When ScCrSi (Pnma) is calculated with DFT (r2SCAN), the net magnetic moment μ is 0.00 μ_B/atom.